1. ScMg2Au3 (space group P4/mmm): r2SCAN reflectivity (450 nm) 57 %, reflectivity (550 nm) 67 %, reflectivity (633 nm) 70 %, reflectivity (650 nm) 70 %
2. K2NaYF6 (space group Fm-3m): r2SCAN V/N 16.6 Å³ per atom
3. LiIrS2 (space group P3m1): PET-OMat-S (machine-learned potential) lowest zone-center optical phonon frequency (negative if imaginary) 132.8 1/cm
4. MgPt2Al9 (space group I41/amd): r2SCAN width of the hyperbolic region 0.00 eV, absorptive part ε_2 of the interband dielectric function averaged from 800 to 2500 nm 70
5. orthorhombic GeS2 (space group Fdd2): r2SCAN and r2SCAN+rVV10 (remark: signs depend on the cell's orientation) linear EO (Pockels) coefficient r51 -3.60 pm/V, linear EO (Pockels) coefficient r13 -2.43 pm/V, linear EO (Pockels) coefficient r33 -2.16 pm/V, linear EO (Pockels) coefficient r42 2.00 pm/V, linear EO (Pockels) coefficient r23 1.59 pm/V
6. Ba2MnO4 (space group I4/mmm): derived from the RPA on formation and cohesion (on r2SCAN's orbitals) formation energy per oxygen atom in the random phase approximation -4.58 eV
7. NdNiGa2 (space group Cmmm), neutral Ni vacancy: r2SCAN (remark: 4f moments left out) total magnetic moment difference (cell with one vacancy minus perfect cell) 0.00 μ_B
8. ordered Mg2Sn0.5Si0.5 (space group P4/mmm): r2SCAN shifted to the HSE06 gap with spin–orbit coupling refractive index extrapolated to infinite wavelength 3.78, electronic part of the relative permittivity (ε_el) 14.3, real part of the complex refractive index at 589 nm 5.19, Δn (long-wavelength limit) 0.068, 589 nm birefringence 0.150, direct absorption onset at α = 1 μm⁻¹ 1.80 eV
9. ordered FeSe1.5S0.5 (space group Pm): r2SCAN shifted to the HSE06 gap real part of the refractive index for E ∥ b at 589 nm 4.82, refractive index along the c axis at 589 nm 5.15, refractive index at 589 nm normal to the bc plane 5.63
10. C8H10 (space group Pbca), -4.5% biaxial strain in the (100) plane: LDA total energy per atom referenced to zero strain 1.686 meV per atom, mean in-plane stress (negative in compression) -0.767 GPa
11. ScGaAlN3 (space group P3m1), uniaxial strain ε = -0.5% along [1-100]: r2SCAN V/N 9.7 Å³ per atom
12. GaAl3N3P (space group Cm): PBEsol average DOS within approximately ±0.4 eV of the Fermi level 0.043 states/eV per atom